Calculated properties

compound; symmetry; theory; result
Nd2Ni2In; P4/mbm; r²SCAN; formation energy from the elements -0.44 eV/atom
Hf3Co2Zn3; P-62m; r²SCAN; "N(E_F) with SOC 0.62 per eV per atom; cohesive energy with SOC 4.24 eV/atom"